Calculated properties

According to r²SCAN+rVV10, Ba3Si2N2 (P21/m) has a reflectance (450 nm) of 31 %, a reflectance (550 nm) of 30 %, a reflectance (633 nm) of 30 % and a reflectance (650 nm) of 31 %.